DFT results

VCs<sub>3</sub>Te<sub>2</sub>S<sub>2</sub> in Fmm2, orthorhombic by r2SCAN+rVV10 -> atomic volume 40.8 Å^3/atom
ThAc<sub>2</sub>SrO<sub>6</sub> in P-3m1, trigonal by r²SCAN -> E<sub>f</sub> -3.61 eV atom⁻¹
Fe2CoNi in P4/mmm, Ga substituting for Co, 25% Ga by PBE -> density of states N(E) averaged over approximately E<sub>F</sub> ± 0.4 eV 0.886 states/eV per atom, spin polarization ratio near the Fermi energy -35.80 %, total spin magnetic moment of the cell 26.41 μB, maximum local spin moment 2.470 μB
hexagonal La<sub>2</sub>O<sub>2</sub>S, +1.6% isotropic strain within the (0001) plane by LDA -> harmonic average of the effective mass of holes over crystal directions 1.722 m₀
cubic BAs, +2.4% [001] uniaxial strain by GFN1-xTB (tight binding) -> strain energy 5.801 meV/atom, uniaxial stress (tension positive) 5.962 GPa
Cs2Po in Fm-3m by r2SCAN+rVV10 -> atomic volume 61.5 Å^3/atom
Sr2FeN2 in I4/mmm by r²SCAN -> density ρ 4.58 g cm⁻³, cohesive energy E<sub>c</sub> 4.18 eV atom⁻¹
Ga<sub>2</sub>Co<sub>3</sub>Mn<sub>3</sub> in P-4m2, tetragonal by PBE -> computed VBM–CBM gap 0.00 eV
Li2CoSiO4 in I-42m by r2SCAN+U -> computed lowest direct bandgap 3.73 eV
CrThTe3 in Pnma by r²SCAN -> net spin moment 0.80 μB per atom
NaPF<sub>6</sub> in R-3, rhombohedral by HSE06 -> computed lowest direct bandgap 9.85 eV, density ρ 2.44 g cm⁻³, decomposition energy ΔE<sub>d</sub> (compound minus competing phases) -129 meV/atom; vs measured: NaPF6 (Fm-3m): density 2.369 g/cm³ (298 K)
CeNi3RhB in P6/mmm by r²SCAN (remark: the magnetic order is undecided) -> maximum on-site magnetic moment 0.46 μB, J<sub>s</sub> 0.05 T, abs(P(E<sub>F</sub>)) 30 %, ferromagnetic stabilization energy relative to the lowest competing magnetic order 0.0 meV per magnetic atom